crystal; functional; remark; result
In0.5Ga0.5P/Al0.125Ga0.875P grown on GaP0.875Sb0.125(001); HSE06 + SOC; -; "electron barrier from the first layer into the second -0.122 eV; hole barrier from the first layer into the second 0.138 eV; computed first layer's gap 2.010 eV; computed second layer's gap 2.026 eV"
GaAs0.6875Sb0.3125/Al0.1875Ga0.8125As grown on GaAs0.6875Sb0.3125(001); HSE06 + SOC; -; "electron barrier from the first layer into the second 0.042 eV; hole barrier from the first layer into the second 0.319 eV; computed first layer's gap 0.819 eV; computed second layer's gap 1.180 eV"
In0.625Ga0.375As/In0.3125Al0.5625Ga0.125Sb grown on GaSb(001); HSE06 + SOC; -; "electron barrier from the first layer into the second 1.35 eV; hole barrier from the first layer into the second -0.357 eV; computed first layer's gap 0.168 eV; computed second layer's gap 1.16 eV"
GaAs0.375Sb0.625/In0.6875Al0.3125As on InP(001); HSE06 + SOC; -; "electron barrier from the first layer into the second -0.254 eV; hole barrier from the first layer into the second 0.610 eV; computed first layer's gap 0.648 eV; computed second layer's gap 1.003 eV"
Cd0.5Mg0.5S0.6875Te0.3125/InP grown on InP(110); HSE06 + SOC; this method failed a lab check: barrier for electrons; electron barrier from the first layer into the second -0.280 eV
InP/In0.75Al0.25As0.5625P0.4375 on InP(110); HSE06 + SOC; -; "electron barrier from the first layer into the second 0.080 eV; hole barrier from the first layer into the second -0.161 eV; computed first layer's gap 1.384 eV; computed second layer's gap 1.303 eV"
AlAs0.625Sb0.375/In0.4375Ga0.5625As grown on InP(001); HSE06 + SOC; -; "electron barrier from the first layer into the second -0.776 eV; hole barrier from the first layer into the second -0.119 eV; computed first layer's gap 1.523 eV; computed second layer's gap 0.627 eV"
Zn0.0625Cd0.9375Se/Cd0.3125Mg0.6875Se grown on MgSe0.6875Te0.3125(001); HSE06 + SOC; -; "electron barrier from the first layer into the second 0.762 eV; hole barrier from the first layer into the second 0.445 eV; computed first layer's gap 1.41 eV; computed second layer's gap 2.62 eV"
InAs/In0.5625Al0.4375As on GaAs0.375Sb0.625(001); HSE06 + SOC; -; "electron barrier from the first layer into the second 0.593 eV; hole barrier from the first layer into the second 0.315 eV; computed first layer's gap 0.319 eV; computed second layer's gap 1.227 eV"
Si0.1875Ge0.75Sn0.0625/Ge on Ge(001); HSE06 + SOC; -; "electron barrier from the first layer into the second -0.037 eV; hole barrier from the first layer into the second -0.062 eV; computed first layer's gap 0.815 eV; computed second layer's gap 0.716 eV"
In0.375Al0.375Ga0.25As/In0.8125Ga0.1875As0.75P0.25 grown on InP(110); HSE06 + SOC; -; "electron barrier from the first layer into the second -0.306 eV; hole barrier from the first layer into the second -0.134 eV; computed first layer's gap 1.128 eV; computed second layer's gap 0.688 eV"
KTa0.25Sb0.75O3/Sr0.5Pb0.5Zr0.5Hf0.5O3 grown on BaSn0.25Ti0.75O3(001); a dielectric-dependent hybrid + SOC; this method failed a lab check: barrier for electrons; electron barrier from the first layer into the second 2.957 eV
Al0.5Ga0.5Sb/Al0.625Ga0.375Sb grown on GaSb(001); HSE06 + SOC; -; "electron barrier from the first layer into the second 0.061 eV; hole barrier from the first layer into the second 0.056 eV; computed first layer's gap 1.184 eV; computed second layer's gap 1.302 eV"
Al0.875Ga0.125P0.1875Sb0.8125/In0.1875Al0.4375Ga0.375Sb grown on AlSb(001); HSE06 + SOC; -; "electron barrier from the first layer into the second 0.120 eV; hole barrier from the first layer into the second -0.260 eV; computed first layer's gap 1.166 eV; computed second layer's gap 1.026 eV"
In0.3125Ga0.6875As/ZnSe0.75Te0.25 grown on InP(110); HSE06 + SOC; this method failed a lab check: barrier for electrons; electron barrier from the first layer into the second 0.581 eV
In0.8125Al0.1875As/GaAs0.5625Sb0.4375 grown on InP(001); HSE06 + SOC; -; "electron barrier from the first layer into the second 0.323 eV; hole barrier from the first layer into the second -0.384 eV; computed first layer's gap 0.751 eV; computed second layer's gap 0.690 eV"
Ba0.5Ca0.5SnO3/Ca0.5Pb0.5SnO3 grown on LaInO3(001); a dielectric-dependent hybrid + SOC; this method failed a lab check: barrier for electrons; electron barrier from the first layer into the second 0.552 eV
MgSe/Hg0.625Zn0.375Se grown on InP(001); HSE06 + SOC; -; "electron barrier from the first layer into the second -1.840 eV; hole barrier from the first layer into the second -1.176 eV; computed first layer's gap 3.524 eV; computed second layer's gap 0.507 eV"
In0.4375Al0.1875Ga0.375As/In0.4375Ga0.5625As0.1875P0.8125 grown on In0.375Al0.625As(001); HSE06 + SOC; -; "electron barrier from the first layer into the second 0.219 eV; hole barrier from the first layer into the second 0.153 eV; computed first layer's gap 1.00 eV; computed second layer's gap 1.38 eV"
PbSnO3/AgTaO3 on PrScO3(001); a dielectric-dependent hybrid + SOC; this method failed a lab check: barrier for electrons; electron barrier from the first layer into the second 0.208 eV
Al0.9375Ga0.0625P/Al0.75Ga0.25P grown on Al0.75Ga0.25P(001); HSE06 + SOC; -; "electron barrier from the first layer into the second 0.104 eV; hole barrier from the first layer into the second -0.101 eV; computed first layer's gap 2.239 eV; computed second layer's gap 2.242 eV"
KTaO3/AgTa0.75Sb0.25O3 on AgTa0.75Sb0.25O3(001); a dielectric-dependent hybrid + SOC; this method failed a lab check: barrier for electrons; electron barrier from the first layer into the second 0.289 eV
Si0.3125Ge0.6875/Si0.9375Sn0.0625 grown on Si0.25Ge0.75(001); HSE06 + SOC; -; "electron barrier from the first layer into the second -0.488 eV; hole barrier from the first layer into the second 0.290 eV; computed first layer's gap 0.902 eV; computed second layer's gap 0.704 eV"
In0.8125Ga0.1875As/Al0.625Ga0.375As0.5625Sb0.4375 grown on In0.375Ga0.625As(001); HSE06 + SOC; -; "electron barrier from the first layer into the second 1.07 eV; hole barrier from the first layer into the second -0.00625 eV; computed first layer's gap 0.438 eV; computed second layer's gap 1.51 eV"